Measurements on KPF6 (phase not stated) find a density of 2.591 g/cm³. At the r2SCAN level, rhombohedral KPF₆ in R3̄ shows a formation energy relative to the convex hull of 0.0 meV per atom, a cohesive energy (E_coh) of 4.21 eV/atom and a D_calc of 2.95 g cm⁻³.
At the r2SCAN+rVV10 level, AsPS4 in P-1 shows a formation energy relative to the convex hull of 0.0 meV per atom, a cohesive energy (E_coh) of 3.39 eV/atom and a D_calc of 2.66 g cm⁻³.
According to r2SCAN, orthorhombic KAuS₅ in Ibam has a formation energy relative to the convex hull of 0.0 meV per atom, a cohesive energy (E_coh) of 3.13 eV/atom, a D_calc of 3.67 g cm⁻³ and a formation energy per atom including spin-orbit coupling of -0.405 eV/atom.
According to r2SCAN+rVV10, trigonal Cs₃Li₂PuBr₉ in P3̄m1 has a formation energy relative to the convex hull of 17 meV per atom, a cohesive energy (E_coh) of 3.37 eV/atom, a D_calc of 4.59 g cm⁻³ and a formation energy per atom including spin-orbit coupling of -1.871 eV/atom.
According to r2SCAN+rVV10, monoclinic C₅H₇N₃O₂S in P2₁/c has a formation energy relative to the convex hull of 177 meV per atom, a cohesive energy (E_coh) of 4.64 eV/atom and a D_calc of 1.63 g cm⁻³.
According to r2SCAN+rVV10, monoclinic Sr₄P₂O in P2₁/m has a formation energy relative to the convex hull of 125 meV per atom, a cohesive energy (E_coh) of 4.22 eV/atom and a D_calc of 3.61 g cm⁻³.
According to r2SCAN, LaHoS3 in P21/m (remark: 4f levels left out) has a formation energy relative to the convex hull of 0.0 meV per atom and a D_calc of 5.61 g cm⁻³.
In experiments on KNbO3 (Amm2), the density is 4.59 g/cm³ (298 K). At the r2SCAN level, orthorhombic perovskite KNbO₃ shows a formation energy relative to the convex hull of 0.0 meV per atom, a cohesive energy (E_coh) of 5.94 eV/atom and a D_calc of 4.59 g cm⁻³.
According to r2SCAN+rVV10, monoclinic SrAs₂O₄ in C2/m has a formation energy relative to the convex hull of 65 meV per atom, a cohesive energy (E_coh) of 4.73 eV/atom and a D_calc of 4.20 g cm⁻³.
According to r2SCAN+rVV10, orthorhombic Ce₃ScO₄Br₄ in Amm2 has a formation energy relative to the convex hull of 47 meV per atom, a cohesive energy (E_coh) of 6.03 eV/atom and a D_calc of 5.79 g cm⁻³.
According to r2SCAN+U, tetragonal Ba₂CuPuO₆ in I4/m has a formation energy relative to the convex hull of 3 meV per atom and a D_calc of 7.75 g cm⁻³.
At the r2SCAN+U level, orthorhombic CsNpNbO₆ in Imma shows a formation energy relative to the convex hull of 0.0 meV per atom and a D_calc of 5.98 g cm⁻³.
According to r2SCAN, KSrPuF6 in P-31c has a formation energy relative to the convex hull of 154 meV per atom, a cohesive energy (E_coh) of 5.03 eV/atom, a D_calc of 4.56 g cm⁻³ and a formation energy per atom including spin-orbit coupling of -3.782 eV/atom.
At the r2SCAN+U level, MgMn4O4F6 in P1 shows a formation energy relative to the convex hull of 75 meV per atom and a D_calc of 4.07 g cm⁻³.
According to r2SCAN, tetragonal CaMnSn in P4/nmm has a formation energy relative to the convex hull of 0.0 meV per atom, a cohesive energy (E_coh) of 3.40 eV/atom, a D_calc of 4.71 g cm⁻³ and a formation energy per atom including spin-orbit coupling of -0.544 eV/atom.
According to r2SCAN+rVV10, SrThBr6 in Pmma has a formation energy relative to the convex hull of 32 meV per atom, a cohesive energy (E_coh) of 4.26 eV/atom, a D_calc of 5.57 g cm⁻³ and a formation energy per atom including spin-orbit coupling of -2.108 eV/atom.
At the r2SCAN level, tetragonal ordered Rb₀.₅K₀.₅GaF₄ in I4̄ shows a formation energy relative to the convex hull of 64 meV per atom, a cohesive energy (E_coh) of 4.15 eV/atom and a D_calc of 3.48 g cm⁻³.
At the r2SCAN+rVV10 level, FrAgAu2S2 in C2/m shows a formation energy relative to the convex hull of 0.0 meV per atom, a D_calc of 7.62 g cm⁻³ and a formation energy per atom including spin-orbit coupling of -0.496 eV/atom.
In the lab, CaTiO3 (perovskite, orthorhombic (Pcmn), Pnma) shows a density of 4.0439 g/cm³ (298 K, X-ray diffraction). At the r2SCAN level, cubic CaTiO₃ in Pm3̄m shows a formation energy relative to the convex hull of 66 meV per atom, a cohesive energy (E_coh) of 6.44 eV/atom and a D_calc of 3.95 g cm⁻³.
At the r2SCAN level, trigonal BaSb(PO₄)₂ in P3̄ shows a formation energy relative to the convex hull of 82 meV per atom, a cohesive energy (E_coh) of 5.21 eV/atom, a D_calc of 4.42 g cm⁻³ and a formation energy per atom including spin-orbit coupling of -2.369 eV/atom.
At the r2SCAN+rVV10 level, K2Tl2PbCl6 in C2/m shows a formation energy relative to the convex hull of 49 meV per atom, a cohesive energy (E_coh) of 3.23 eV/atom, a D_calc of 4.15 g cm⁻³ and a formation energy per atom including spin-orbit coupling of -1.572 eV/atom.
According to r2SCAN+rVV10, monoclinic Hg₅Re₂O₁₀ in P2₁/c has a formation energy relative to the convex hull of 0.0 meV per atom, a cohesive energy (E_coh) of 3.98 eV/atom, a D_calc of 8.77 g cm⁻³ and a formation energy per atom including spin-orbit coupling of -1.135 eV/atom.
According to r2SCAN+rVV10, trigonal LiAg₄Cl₅ in P3m1 has a formation energy relative to the convex hull of 80 meV per atom, a cohesive energy (E_coh) of 2.97 eV/atom and a D_calc of 4.20 g cm⁻³.
At the r2SCAN+rVV10 level, triclinic C₁₈H₁₆O₅ in P1̄ shows a formation energy relative to the convex hull of 249 meV per atom, a cohesive energy (E_coh) of 5.09 eV/atom and a D_calc of 1.48 g cm⁻³.
At the r2SCAN level, Pb₂Gd₂O₇ pyrochlore shows a formation energy relative to the convex hull of 0.0 meV per atom, a cohesive energy (E_coh) of 5.33 eV/atom, a D_calc of 9.00 g cm⁻³ and a formation energy per atom including spin-orbit coupling of -2.237 eV/atom.
According to r2SCAN, monoclinic Pb₃O(OH)₂I₂ in C2/m has a formation energy relative to the convex hull of 15 meV per atom, a cohesive energy (E_coh) of 3.50 eV/atom, a D_calc of 6.32 g cm⁻³ and a formation energy per atom including spin-orbit coupling of -0.994 eV/atom.
At the r2SCAN+rVV10 level, orthorhombic BiInS in Pnma shows a formation energy relative to the convex hull of 0.0 meV per atom, a cohesive energy (E_coh) of 3.23 eV/atom, a D_calc of 6.84 g cm⁻³ and a formation energy per atom including spin-orbit coupling of -0.459 eV/atom.
According to r2SCAN+rVV10, triclinic C₁₇H₁₆BrNO₃S in P1̄ has a formation energy relative to the convex hull of 241 meV per atom, a cohesive energy (E_coh) of 4.93 eV/atom and a D_calc of 1.71 g cm⁻³.
At the r2SCAN+rVV10 level, LaBi5O9 in Cm shows a formation energy relative to the convex hull of 73 meV per atom, a cohesive energy (E_coh) of 4.54 eV/atom, a D_calc of 8.89 g cm⁻³ and a formation energy per atom including spin-orbit coupling of -1.553 eV/atom.
According to r2SCAN+rVV10, monoclinic C₁₆H₁₄NPS₂ in Pc has a formation energy relative to the convex hull of 213 meV per atom, a cohesive energy (E_coh) of 4.99 eV/atom and a D_calc of 1.43 g cm⁻³.
According to r2SCAN+rVV10, triclinic CH₆CaN₂O₁₀Re₂ in P1̄ has a formation energy relative to the convex hull of 41 meV per atom, a cohesive energy (E_coh) of 4.99 eV/atom, a D_calc of 3.98 g cm⁻³ and a formation energy per atom including spin-orbit coupling of -1.442 eV/atom.
At the r2SCAN+rVV10 level, tetragonal In₄SnBr₆ in P4/mnc shows a formation energy relative to the convex hull of 37 meV per atom, a cohesive energy (E_coh) of 2.82 eV/atom, a D_calc of 5.07 g cm⁻³ and a formation energy per atom including spin-orbit coupling of -0.726 eV/atom.